First-principles data

## α-zirconium oxide phosphate (No. 12), holes
r2SCAN+SOC results
300 K Seebeck coefficient when doped to 1e+18 carriers per cubic centimeter: 708 μV K⁻¹
300 K Seebeck coefficient when doped to 1e+19 carriers per cubic centimeter: 510 μV K⁻¹
300 K Seebeck coefficient when doped to 1e+20 carriers per cubic centimeter: 313 μV K⁻¹
300 K Seebeck coefficient when doped to 1e+21 carriers per cubic centimeter: 129 μV K⁻¹

## Li12Mo5O17 (No. 2)
r2SCAN+U results
energy above hull (E_hull): 28 meV per atom
mass per unit volume: 4.42 g/cc

## TcP3 (No. 62), holes
r2SCAN+SOC results
remark: The undoped crystal's own electrons and holes change the coefficient by 10 μV/K or more up to 10¹⁹ per cm³ at 600 K and up to 10²⁰ at 900 K, and the second set's often at heavier doping and lower temperature too. Those values, of which some even have their sign reversed, hang on the gap, and on giving electrons and holes the same relaxation time. r2SCAN usually makes a gap too narrow. HSE06 gives these bands a gap of 0.90 eV
900 K Seebeck coefficient when doped to 1e+18 carriers per cubic centimeter: -45 μV K⁻¹
900 K Seebeck coefficient when doped to 1e+19 carriers per cubic centimeter: 31 μV K⁻¹
900 K Seebeck coefficient when doped to 1e+20 carriers per cubic centimeter: 275 μV K⁻¹
900 K Seebeck coefficient when doped to 1e+21 carriers per cubic centimeter: 156 μV K⁻¹

## Y7BBr12 (No. 148)
hybrid DFT (HSE06) results
largest magnitude of the magnetisation integrated over one Y-centred atomic sphere: 0.12 Bohr magnetons
largest magnitude of the magnetisation integrated over one B-centred atomic sphere: 0.11 Bohr magnetons